When Cu2CoSiO5 in C2/m, #12 is calculated with HSE06, the computed band gap is 3.41 eV.

When the (11-20) face of Co3PtNi2 in P3m1, #156 (5.1 Å thick film) is calculated with HSEsol, the computed band gap is 0.00 eV.

We ran r2SCAN with spin–orbit coupling on BiInS3 in P21/m (remark: The undoped crystal's own electrons and holes change the coefficient by 10 μV/K or more up to 10¹⁸ per cm³ at 900 K, and the second set's often at heavier doping and lower temperature too. Those values hang on the gap, and on giving electrons and holes the same relaxation time. r2SCAN usually makes a gap too narrow. HSE06 gives these bands a gap of 1.39 eV) and found that its intrinsic thermopower along the most conductive direction at 600 K is -464 μV K⁻¹, its intrinsic thermopower along the most conductive direction at 900 K is -286 μV K⁻¹, its undoped Seebeck coefficient along the second-best conducting direction at 600 K is -103 μV K⁻¹, its undoped Seebeck coefficient along the second-best conducting direction at 900 K is 18 μV K⁻¹ and its 900 K undoped thermopower along the axis of third-highest σ is 158 μV K⁻¹.

When FeCo7 in Immm, #71 is calculated with r2SCAN, the imaginary dielectric function ε2 (interband only) at 3 eV is 18 and the imaginary dielectric function ε2 (interband only) at 5 eV is 4.2.

When La3Ir2O in C2/c, #15 is calculated with r2SCAN, the N(EF) including spin-orbit coupling is 0.43 per eV per atom and the E_coh with spin-orbit coupling is 5.98 eV atom⁻¹.

We ran r2SCAN on the (101) face of tetrapalladium sulfide in P-421c, #114 (top layer half a layer of Pd, then Pd and 2 Pd) and found that its vacuum work function is 4.72 eV.

When Lu2AgSn in Fm-3m, #225 is calculated with PET-OMat-S (machine-learned potential), the elastic stiffness coefficient c11 is 65.51 GPa, the elastic stiffness coefficient c12 is 68.47 GPa and the elastic stiffness coefficient c44 is 39.67 GPa.

We ran r2SCAN+U on LaCu3Co4O12 in Im-3, #204 and found that its mean Bader atomic volume of lanthanum is 14.9 Å^3, its mean Bader atomic volume of copper is 8.4 Å^3, its mean Bader atomic volume of cobalt is 7.1 Å^3 and its mean Bader atomic volume of oxygen is 9.7 Å^3.

We ran r2SCAN+rVV10 on Sc2SiTe5 in P1, #1 and found that its computed band gap is 0.00 eV.

We ran r2SCAN on Sc3NiRu2 in Cmmm, #65 and found that its lightness (L*) is 71, its CIELAB red-green coordinate a* is -1, its CIELAB b* is 4 and its metric chroma C*ab is 4.

We ran MACE-MPA-0 (machine-learned potential) on SrCu7O12 in Im-3, #204 (remark: without LO-TO splitting) and found that its top zone-centre optical mode is 502 cm⁻¹.

We ran r2SCAN on DyFeB4 in Pbam and found that its unscreened plasma frequency is 2.13 eV, its RMS Fermi velocity is 2.85 ×10⁵ m/s, its ρ0λ product is 33.5 ×10⁻¹⁶ Ω m², its lowest plasma frequency ωp is 1.75 eV, its largest intraband plasma frequency is 2.44 eV and its figure of merit ρλ along the optimal transport axis is 27.7 ×10⁻¹⁶ Ω m².

When BiMg2VO6 in Pnma, #62 is calculated with HSE06+D3, the computed Eg^dir is 4.65 eV.

When quadruple perovskite LaCu3Fe4O12 is calculated with r2SCAN, the density ρ is 6.25 g/cm3, the E_hull (compound itself excluded from the hull) is -4 meV per atom, the cohesive energy per atom is 5.00 eV atom⁻¹ and the total DOS at the Fermi energy is 0.16 per eV per atom.

When Mn4SiO7 in P63, #173 (at T = 300 K) is calculated with r2SCAN+U, the phonon thermal conductivity (κph) is 4.3 W/m-K, the lattice thermal conductivity without isotope scattering is 4.3 W/m-K, the phonon thermal conductivity for a grain size of 100 nm is 3.2 W/m-K, the lattice thermal diffusivity is 1.6 mm²/s, the volumetric heat capacity at constant volume is 2.73 MJ/(m³ K) and the heat-capacity-weighted anharmonic phonon linewidth as a percentage of frequency is 2.6.

When YRh3Sn2 in P6mm, #183 is calculated with r2SCAN, the electronic DOS at the Fermi energy is 0.24 per eV per atom.

We ran r2SCAN with HSE06 band edges on a Zn antisite on the Ba site in Ba2ZnSi2O7 in C2/c, #15 and found that its zero-phonon line for hole capture in charge state -1 is 4.43 eV, its structural relaxation energy after a defect of charge -1 captures a hole is 1.59 eV, its mean phonon energy ħω for hole capture at q = -1 is 43 meV, its classical activation barrier to radiationless hole capture at a centre of charge -1 is 1.27 eV, its peak photon energy emitted if hole capture by the -1 charge state is radiative is 2.84 eV and its luminescence band width at 300 K for capture of a hole by the defect with charge -1 is 0.75 eV.

We ran HSE06 on Co substituting for Si in amorphous HfSiO (atomic ratio Hf:Si:O = 16.7:16.7:66.7) (mean of the individual site values) (remark: this method missed its lab check; a learned potential made the glass) and found that its vertical transition level (-1 → -2) relative to the valence band maximum is 4.72 eV, its vertical charge transition level below the CBM, charge -1 to -2 is 1.22 eV, its vertical transition level (-2 → -1) relative to the valence band maximum is 1.26 eV, its vertical charge transition level below the CBM, charge -2 to -1 is 4.68 eV, its vertical transition level (-3 → -2) relative to the valence band maximum is 3.89 eV and its vertical charge transition level below the CBM, charge -3 to -2 is 2.05 eV.

We ran r2SCAN+DMFT at 600 K with a fixed double counting on Fe7As17 in C2/m, #12 (double counting: fixed, bands: r2scan, kelvin: 600) and found that its smaller of the magnetic-ion shares of the valence and conduction band edge states in DMFT, taken as 0 when no gap exists or a wide band sets it is 0.00 %.

When ZnInAsTe in R3m, #160 is calculated with Boltzmann equation in r2SCAN+rVV10, the ratio of maximum to minimum directional lattice thermal conductivity at 300 K from the Boltzmann transport equation with the r2SCAN functional is 1.24, the minimum principal component of κph(300 K) from the BTE at the r²SCAN level is 10.56 W/m-K, the mean relative phonon linewidth at 300 K (dispersion-corrected r2SCAN) is 1.6 % and the average lattice thermal conductivity at 300 K from the Boltzmann transport equation with r2SCAN is 12.28 W/m-K.

When K2CaUS4 in P2/m, #10 is calculated with r2SCAN+rVV10, the local magnetic moment on U is 1.91 μB.

We ran r2SCAN on Ti2MnCoRh2Al2 in P-4m2, #115 and found that its volume is 13.8 Å3/atom.

When the (11-20) face of SrRh2O6 in P-31m, #162 (10.4 Å thick film) is calculated with HSE06 (remark: doubtful: it includes the strain energy of another functional's geometry), the surface energy is 0.81 J m⁻².

When BiNbO4 in P-1 is calculated with r2SCAN, the √⟨u_a²⟩ of O at 298 K is 0.095 Å, the square root of the b-axis mean-square displacement of O at 298 K is 0.095 Å and the square root of the c-axis mean-square displacement (MSD) of O at 298 K is 0.098 Å.